Calculated properties

NiAuSn4 (P4/mmm) / DFT-PBEsol / cell volume V 134.0 Å³ / number of atoms in the cell 6